Simulation summary

At the HISS level, SmAg₂In [I4/mmm, no. 139] shows a conventional cell volume of 175.9 Å³ and a number of atoms in the cell of 8. At the DFT (PBEsol) level, ZrCuAl [Imma] shows a conventional cell volume of 190.7 Å³ and a number of atoms in the cell of 12. According to DFT (PBEsol), ZrNb₇ [P2/m, no. 10] has a conventional cell volume (Z = 1) of 143.4 Å³. At the DFT (r2SCAN) level, Ba2Ag2CoO2Se2 [I4/mmm] shows a conventional cell volume (18 atoms) of 360.9 Å³. According to hybrid DFT (HSE06), Nb₂Cu [I4/mcm, no. 140] has a conventional cell volume (12 atoms) of 191.5 Å³. At the B3LYP level, YAg2 [I4/mmm] shows a conventional cell volume of 134.9 Å³ and a number of atoms in the cell of 6. According to hybrid DFT (HSE06), In₂Ga₃As₃Sb₂ [R3m, no. 160] has a conventional cell volume (hexagonal axes) of 828.1 Å³, a number of formula units Z of 3 and a volume per atom of 27.61 Å³. According to DFT (r2SCAN), Mg₂TiRh₃ [Cmmm, no. 65] has a conventional cell volume (24 atoms) of 350.9 Å³. At the MACE-MPA-0 (machine-learned potential) level, TlYbBr3 [Pm-3m] shows a conventional cell volume (5 atoms) of 183.7 Å³ and a volume per atom of 36.73 Å³. According to optB86b-vdW, AuIBr [P-1, no. 2] has a conventional cell volume of 366.2 Å³, a number of atoms in the cell of 12 and a volume per atom of 30.52 Å³. According to r2SCAN+rVV10, CdAsP [P4₁2₁2, no. 92] has a conventional cell volume (Z = 8) of 597.6 Å³. According to rev-vdW-DF2, CaBi2 [Cmcm] has a conventional cell volume (12 atoms) of 367.7 Å³. At the DFT (r2SCAN) level, V₂NiH₆ [Immm, no. 71] shows a conventional cell volume of 113.6 Å³ and a number of formula units Z of 2. At the PET-MAD-S 1.6 (machine-learned potential) level, CoBiTe [P2/m, no. 10] shows a conventional cell volume (6 atoms) of 133.8 Å³. At the hybrid DFT (HSE06) level, SrAs₃ [C2/m, no. 12] shows a conventional cell volume (Z = 4) of 405.6 Å³. At the DFT (PBEsol) level, SmPtSi [I4₁md, no. 109] shows a conventional cell volume (12 atoms) of 247.9 Å³ and a volume per atom of 20.66 Å³. According to MEAM (force field), CoCu [P4/mmm, no. 123] has a conventional cell volume of 23.30 Å³ and a number of formula units Z of 1. According to r2SCAN+rVV10, KBaI₃ [R-3, no. 148] has a conventional cell volume (hexagonal axes, Z = 6) of 1526 Å³ and a volume per atom of 50.87 Å³. According to HSE06+D3(BJ), TaSnS₂Se₂ [P3m1, no. 156] has a conventional cell volume of 125.6 Å³ and a number of atoms in the cell of 6. According to PET-OMat-S (machine-learned potential), CuSnNS [R-3m, no. 166] has a conventional cell volume (hexagonal axes) of 369.3 Å³ and a number of atoms in the cell of 24. At the DFT (PBEsol) level, ZnSn4S5 [I4/mmm] shows a conventional cell volume of 460.6 Å³ and a number of atoms in the cell of 20. According to GFN1-xTB (tight binding), 1T-NbSe₂ has a conventional cell volume (Z = 1) of 51.82 Å³ and a volume per atom of 17.27 Å³. According to BEEF-vdW, FeCuGa2 [P4/mmm] has a conventional cell volume of 53.17 Å³ and a number of atoms in the cell of 4. At the hybrid DFT (HSE06) level, HfTaB4 [Pmmm] shows a conventional cell volume of 56.59 Å³ and a number of atoms in the cell of 6. At the MEAM (force field) level, CrCo₈ [I4/mmm, no. 139] shows a conventional cell volume (Z = 2) of 199.3 Å³. At the r2SCAN+rVV10 level, CaSi(OH)₆ [R3, no. 146] shows a conventional cell volume (hexagonal axes) of 338.9 Å³ and a number of formula units Z of 3. At the DFT-LDA level, Ge₂C [Imma, no. 74] shows a conventional cell volume of 175.5 Å³, a number of atoms in the cell of 12 and a volume per atom of 14.63 Å³. According to DFT (PBEsol), K₃Na₅S₄ [P-43m, no. 215] has a conventional cell volume (12 atoms) of 322.7 Å³. According to DFT (PBEsol), Ti₂Nb₃CN₄ [Immm, no. 71] has a conventional cell volume of 202.8 Å³, a number of formula units Z of 2 and a volume per atom of 10.14 Å³. According to MACE-MPA-0 (machine-learned potential), Hf₃V₄N₇ [C2/m, no. 12] has a conventional cell volume of 287.6 Å³, a number of formula units Z of 2 and a volume per atom of 10.27 Å³. According to r2SCAN-L, CaPtN [P4/mmm, no. 123] has a conventional cell volume of 49.82 Å³ and a number of atoms in the cell of 3. According to r2SCAN+rVV10, Sn₅S₆ [C2/m, no. 12] has a conventional cell volume of 534.6 Å³ and a number of atoms in the cell of 22.